Compound	Symmetry	Functional	Remark	Result
Co3Al2Si	P-3m1	r²SCAN	-	cell volume V (Z = 1) 65.88 Å³; volume per atom 10.98 Å³
PtAgCu₂	I4/mmm, #139	rev-vdW-DF2	-	cell volume V 111.8 Å³; number of atoms in the cell 8
CsRbPdP₂	Cmcm, #63	r2SCAN+rVV10	-	cell volume V 601.0 Å³; number of atoms in the cell 20
CoPtNiSi₆	P3m1, #156	MACE-MPA-0 (machine-learned potential)	-	cell volume V (9 atoms) 128.2 Å³
Y₄HfZrP₆	Cmmm, #65	HSE06	-	cell volume V (24 atoms) 500.1 Å³; volume per atom 20.84 Å³
Sr₂OF₂	Cmmm, #65	r²SCAN	-	cell volume V 169.6 Å³; number of atoms in the cell 10
ZrO₂	C2/m, #12	rigid-ion Morse (force field)	-	cell volume V (Z = 8) 361.6 Å³; volume per atom 15.06 Å³
WSSe	R3m, #160	PET-MAD-S 1.6+D3(BJ) (machine-learned potential)	-	cell volume V (hexagonal axes, 9 atoms) 171.6 Å³
K₂NaMoF₆	Fm3̄m, #225	r2SCAN+U	-	cell volume V (Z = 4) 613.6 Å³
SbBa₃	Fm3̄m, #225	SCAN	-	cell volume V 665.8 Å³; number of atoms in the cell 16; volume per atom 41.61 Å³
KLi₂Pu₂O₇	C2/m, #12	r²SCAN	-	cell volume V (48 atoms) 645.6 Å³; volume per atom 13.45 Å³
CaMn₂O₄	Pbcm, #57	vdW-DF2	-	cell volume V 331.0 Å³; number of formula units Z 4
MnFeNi₄	Pmmm, #47	r²SCAN	-	cell volume V 67.67 Å³; number of formula units Z 1
Sc3BN	R-3m	PBEsol	-	cell volume V (hexagonal axes, 30 atoms) 441.6 Å³; volume per atom 14.72 Å³
TaNbN2	Amm2	MACE-MPA-0 (machine-learned potential)	-	cell volume V 261.8 Å³; number of atoms in the cell 24
SrCu₂O₂	I4₁/amd, #141	rigid-ion Morse (force field)	doubtful: it relaxed to a cell whose proportions differ from the given one's by over 8%	cell volume V (Z = 4) 273.3 Å³
W₃MoC₄	P6̄m2, #187	PBEsol	-	cell volume V 82.03 Å³; number of formula units Z 1; volume per atom 10.25 Å³
Ba₂ZrTiSe₆	Pmm2, #25	PBE	-	cell volume V 280.7 Å³; number of atoms in the cell 10
WNi₇	P6̄m2, #187	r²SCAN	-	cell volume V (Z = 1) 88.44 Å³
Sc₃IrGa₂AlGe₂	Amm2, #38	HSE06	-	cell volume V 312.3 Å³; number of formula units Z 2
Pt2CoSi	Fmmm	PET-OMat-S (machine-learned potential)	-	cell volume V (Z = 8) 435.1 Å³; volume per atom 13.60 Å³
Ca2CrReO6	Fm-3m	PBE	doubtful	cell volume V 465.0 Å³; number of atoms in the cell 40
CaRhGe	P4/nmm, #129	r²SCAN	-	cell volume V (Z = 2) 121.1 Å³
La₃AlO	Pm3̄m, #221	HISS	-	cell volume V 127.9 Å³; number of atoms in the cell 5
BaTaN₂	P4/nmm, #129	PBE	-	cell volume V (Z = 2) 138.9 Å³; volume per atom 17.36 Å³
CaNbO3	I4/mcm	HSE06	-	cell volume V 245.4 Å³; number of formula units Z 4; volume per atom 12.27 Å³
MnRh2Si	Fm-3m	SevenNet-0 (machine-learned potential)	-	cell volume V (Z = 4) 215.9 Å³; volume per atom 13.49 Å³
Zr₂TaSe₆	C2/m, #12	r2SCAN+rVV10	-	cell volume V 447.7 Å³; number of atoms in the cell 18; volume per atom 24.87 Å³
Sc₃Ru₂Zn	P4/mmm, #123	PET-OMat-S (machine-learned potential)	-	cell volume V (Z = 1) 104.9 Å³; volume per atom 17.49 Å³
CaAgP	P6₃/mmc, #194	PBEsol	-	cell volume V (Z = 2) 121.0 Å³
Hf5Si	R32	HSE06	-	cell volume V (hexagonal axes) 375.6 Å³; number of atoms in the cell 18
Sr2PdAg3Ga4	P-4m2	PBEsol	-	cell volume V 207.4 Å³; number of atoms in the cell 10; volume per atom 20.74 Å³